Li_i migration in rutile tin dioxide (charge state +1) was studied in RPA+ on HSE06's orbitals (remark: this method missed its lab check), where its migration barrier (along [0 0 1]) equals 0.13 eV.
Ca2SF2 (P-3m1) was studied in LDA, where its elastic constant C33 equals 148.5 GPa, its elastic constant C44 equals 55.25 GPa, its Poisson's ratio (Hill average) equals 0.265, its longitudinal speed of sound in a polycrystal equals 6.789 km/s, its transverse speed of sound in a polycrystal equals 3.837 km/s and its elastic Debye temperature equals 502.8 K.
Within HSE06, a defect pair of a phosphorus dopant on a silicon site and a phosphorus dopant on a silicon site (P_Si–P_Si) in Si2N2O (disilicon dinitride oxide) (Cmc2_1, orthorhombic) (remark: some electrons of P_Si–P_Si(-4) may be the host's own; P_Si–P_Si(-4) may not be converged; some electrons of P_Si(-3) may be the host's own) is found to have a binding energy (positive if they attract) (Fermi level at the conduction band's bottom) of -1.46 eV.
Sr2In2Ga (C2/m) was studied in r2SCAN (remark: metallic, and in good metals electrons carry most of the heat), where its bulk over shear modulus equals 1.59, its longitudinal sound speed equals 3.61 km/s, its transverse sound speed equals 2.11 km/s, its mean sound speed equals 2.34 km/s, its Debye temperature equals 224 K and its minimum lattice thermal conductivity equals 0.45 W/(m K).
PtAlPb (F-43m, cubic) was studied in PBEsol+SOC, where its volume equals 20.8 Å³/atom.
Sr2PtGe2 (C2/m) was studied in r2SCAN, where its energy of formation equals -0.81 eV/atom.
Within r2SCAN with HSE06 band edges, Al on Zn's site in ZnWN2 (P63/mmc) (remark: further charges may be stable) is found to have a transition level above valence band (+1/0) of 0.95 eV and a transition level below conduction band (+1/0) of 0.01 eV.
Within r2SCAN, HfPd4Al5 (P4/mmm, tetragonal) (remark: metallic, and in good metals electrons carry most of the heat) is found to have a bulk over shear modulus of 2.50, a longitudinal sound speed of 5.42 km/s, a transverse sound speed of 2.77 km/s, a mean sound speed of 3.10 km/s, a Debye temperature of 374 K and a minimum lattice thermal conductivity of 1.0 W/(m K).
Hf2Ni3Si4 (P-3m1, trigonal) was studied in OFR2, where its volume equals 15.0 Å³/atom.
trigonal BaMg2Sb2(0001) with a full-Heusler Co2FeAl(111) overlayer was studied in r2SCAN+rVV10, where its shortest distance across equals 2.49 Å and its interface dipole equals 0.802 eV.
Rb2GeBr2F4 (I4/mmm, tetragonal) was studied in r2SCAN+rVV10, where its energy above hull equals 41 meV/atom, its cohesive energy equals 3.77 eV/atom and its density equals 3.67 g/cm³.
Within r2SCAN, Y2FeAu (P4/mmm, tetragonal) is found to have a sizes of spin moments (with spin-orbit coupling, Y) of 0.19 μB and a sizes of spin moments (with spin-orbit coupling, Fe) of 2.75 μB.
Within AM05, Mg3ZnSe4 (P-43m) is found to have a mean electron mass of 0.17 m_e.
Ni4MgSb (C2/m, monoclinic) (at the lattice parameters of Ni4ZnSb) was studied in optB86b-vdW, where its calculated band gap equals 0.00 eV.
Within r2SCAN, Sc2NiSn6 (Cmmm, orthorhombic) is found to have an elastic constant (C44) of 39.3 GPa, an elastic constant (C55) of 56.9 GPa and an elastic constant (C66) of 44.2 GPa.
Within r2SCAN, Sr2Cu (Pnnm) (on the lattice of Sr2Au) is found to have a lowest optical phonon at the zone centre (negative if imaginary) of 31.75 cm⁻¹.